{"compound": "Ti2Pt2Ag2InAl", "space_group": "P-4m2, #115", "method": "DFT-PBEsol", "unit cell volume [Å³]": 128.7, "number of formula units Z": 1}
{"compound": "ScGaAs2", "space_group": "P3m1", "method": "DFT-PBEsol", "unit cell volume (8 atoms) [Å³]": 201.7, "volume per atom [Å³]": 25.21}